Calculated properties

SnGeSi$_{4}$ [C222$_{1}$] by DFT (LDA) (remark: doubtful: it relaxed to a cell whose proportions differ from the given one's by over 8%) -> unit cell volume (Z = 4) 531.8 Å³
In$_{2}$Pt [Fm-3m] by PET-OMAD-S (machine-learned potential) -> unit cell volume 259.0 Å³, number of formula units Z 4
inverse spinel magnesium indium sulfide [Imma] by r2SCAN+rVV10 -> unit cell volume 616.6 Å³, number of formula units Z 4, volume per atom 22.02 Å³
PbSiC$_{2}$ [P3m1] by DFT-PBE -> unit cell volume (Z = 2) 115.1 Å³
AlNiCo$_{2}$ [P4/mmm] by DFT (LDA) -> unit cell volume 42.38 Å³, number of formula units Z 1
Mo$_{5}$W$_{6}$Nb [Immm] by DFT (r2SCAN) -> unit cell volume (Z = 2) 382.3 Å³
CaLiN [P4$_{2}$/mmc] by DFT (r2SCAN) -> unit cell volume 92.59 Å³, number of atoms in the cell 6, volume per atom 15.43 Å³
A15 V3As [Pm-3n] by DFT (r2SCAN) -> unit cell volume (Z = 2) 104.5 Å³
ThPoO [P4/nmm] by r2SCAN+rVV10 -> unit cell volume 149.4 Å³, number of atoms in the cell 6
TiPt$_{6}$Si$_{2}$ [P-6] by DFT (r2SCAN) -> unit cell volume (Z = 1) 135.0 Å³
MgCa$_{4}$Te$_{5}$ [Immm] by hybrid DFT (HSE06) -> unit cell volume (20 atoms) 623.8 Å³, volume per atom 31.19 Å³
ordered Ga$_{0.5}$Al$_{0.5}$As [Cm] by MACE-MPA-0 (machine-learned potential) -> unit cell volume (24 atoms) 567.0 Å³
SrAl3Ge [P4/mmm] by DFT (r2SCAN) -> unit cell volume 218.4 Å³, number of atoms in the cell 10
SiGe$_{11}$ [P3m1] by DFT-PBE -> unit cell volume 282.6 Å³, number of formula units Z 1
AlCuLa$_{2}$S$_{5}$ [Cmc2$_{1}$] by DFT (r2SCAN) -> unit cell volume 763.6 Å³, number of formula units Z 4
wurtzite magnesium sulfide by DFT (r2SCAN) -> unit cell volume 90.72 Å³, number of formula units Z 2